* La₄Pd₁₂Al in Im3̄m, cubic: r²SCAN absorptive part of the interband relative permittivity at 3 eV 16, absorptive part of the interband relative permittivity at 5 eV 9.4
* MgZnSSe in P4/mmm, tetragonal: r²SCAN minimum optical phonon frequency ω_min at the Γ point (imaginary modes negative) -100.6 cm^-1
* NaGd₂TaO₆ in P2₁/c, monoclinic: r²SCAN mean atomic volume 13.0 Å³/atom
* silicon oxide phosphate in R3̄, rhombohedral, free holes: HSE06 with spin–orbit coupling (remark: The holes are so heavy that they may hop rather than move in bands, which the calculation assumes) maximum power factor divided by relaxation time at 300 K 8.5 ×10¹⁰ W/(m K² s), maximum power factor divided by relaxation time at 600 K 9.2 ×10¹⁰ W/(m K² s), maximum power factor divided by relaxation time at 900 K 9.0 ×10¹⁰ W/(m K² s)